Formula  Symmetry  Functional  Cell volume [Å³]  Number of formula units Z
B6N5P  Cm, no. 8  LDA  255.3  2